Calculated properties

crystal  symmetry  functional  result
rhombohedral La2FeAlO6  R-3  PET-OMat-S (machine-learned potential)  unit cell volume (hexagonal axes, Z = 3) 346.0 Å³
hexagonal LaMn2Rh3  P6/mmm  r2SCAN  unit cell volume 105.5 Å³; number of formula units Z 1; volume per atom 17.58 Å³